Computed values

* Li3Cr2US6 (space group C2/m): r2SCAN calculated fundamental gap including spin–orbit effects 0.00 eV
* Au4Zn5 (space group I4/mmm): r2SCAN calculated fundamental gap including spin–orbit effects 0.00 eV
* CoPt5 (space group Cmmm): r2SCAN calculated fundamental gap including spin–orbit effects 0.00 eV
* BaPt6Si4 (space group P1): r2SCAN calculated fundamental gap including spin–orbit effects 0.00 eV